ordered CuIn0.5Al0.5Se2 (#121)
functional: PBEsol
stiffness matrix element C44: 34.80 GPa
polycrystalline Poisson's ratio ν (Hill average): 0.334
polycrystalline longitudinal sound velocity: 4.365 km s⁻¹
polycrystalline shear wave velocity: 2.179 km s⁻¹
Debye temperature from elastic constants: 257.4 K

Mn2Fe3Nb(PO4)6 (R3)
functional: r2SCAN+U shifted to the HSE06 gap
optical absorption edge at 1 μm⁻¹ (direct transitions only): 3.49 eV
computed absorption edge offset above E_g: 0.07 eV
optical absorption edge at 10 μm⁻¹ (direct transitions only): 4.23 eV
direct optical absorption coefficient α at λ = 589 nm: 0.00 per μm
ideal solar cell efficiency η (thickness L = 0.5 μm, direct absorption): 1.2 %

Ga2Ta2W (#127)
functional: r2SCAN
unscreened Drude plasma energy: 2.51 eV
minimum unscreened ħω_p over polarizations: 2.11 eV
lowest plasmon energy: 20.16 eV
absorptance averaged over the solar spectrum in the opaque limit: 44 %
visible transmittance T_vis at a film thickness of 10 nm: 24 %
spectral width of the indefinite-permittivity range: 0.00 eV

2H-VTe2 (P63/mmc)
functional: rVV10
mean density of states in a window of roughly ±0.2 eV centred on E_F: 0.332 states/eV per atom
spin polarization ratio near the Fermi energy: -41.85 %
VRH shear modulus G: 18.60 GPa
Hill Young's modulus E_H: 47.33 GPa
maximum atom-resolved spin moment: 1.010 Bohr magnetons
relative energy (octahedral 1T polymorph taken as zero): 8.94 meV/atom